Calculated properties

When LaRhSi3 in Fmm2, orthorhombic is calculated with PBEsol+DMFT, the Sommerfeld parameter γ is 3.835 mJ/(mol K²). In the lab, LaRhSi3 (BaNiSn3 type, I4mm) shows a Sommerfeld coefficient of 6.05 mJ/(mol K²) (heat capacity). We ran PET-OMAD-S (machine-learned potential) on MoRh in P-6m2, hexagonal and found that its lowest optical-branch frequency at the BZ center (negative for an imaginary mode) is 139.4 cm^-1, its orientation-averaged linear thermal expansion coefficient α_L(300 K) is 12.49 ppm/K, its linear thermal expansion coefficient perpendicular to the c axis at 300 K is 19.15 ppm/K, its CTE ∥ c at 300 K is -0.821 ppm/K, its Grüneisen parameter at 300 K is 3.056 and its C_p at 300 K is 49.00 J/(mol K).